First-principles data

According to r2SCAN+rVV10, a tantalum (111) contact to 1L h-BN has a unrelaxed work of separation of 0.488 J/m², a spacing of 2.863 Å, a work function of the contact of 3.929 eV and a change of vacuum level on adding the sheet of -1.326 eV.

According to r2SCAN+rVV10, monolayer PdS2 on TaC(100) has a unrelaxed work of separation of 1.139 J/m², a spacing of 2.641 Å, a work function of the contact of 3.654 eV and a change of vacuum level on adding the sheet of 0.819 eV.